First-principles data

perovskite KZnF3 (Pm-3m) was studied in RPBE, where its theoretical E_gap equals 3.8 eV.

Within HSE, Ra₃Sr₃Se₂O₄ (P1̄) is found to have a theoretical E_gap of 2.8 eV.

Within DD-RSH-CAM with spin-orbit coupling, CaNb₂O₄ (Pbcm) is found to have a theoretical E_gap of 2.3 eV.

Rh₂ZnIn (P4/mmm) ((110) biaxial strain, ε = -1%) was studied in SCAN, where its theoretical E_gap equals 0.0 eV.

Experimentally, SrTa2O6 (orthorhombic, Pnma) has a band gap of 4.4 eV. Within r2SCAN+D3(BJ), SrTa₂O₆ (C2/m) is found to have a theoretical E_gap of 4.7 eV.

SrSnGeO₅ (P1̄) was studied in HSE, where its theoretical E_gap equals 4.3 eV.

PtCuNi₂ (P4/mmm) was studied in PBEsol+SOC, where its theoretical E_gap equals 0.0 eV.

Within HSE06 with spin-orbit coupling, Cu2InAlSeS3 (P1) is found to have a theoretical E_gap of 1.9 eV.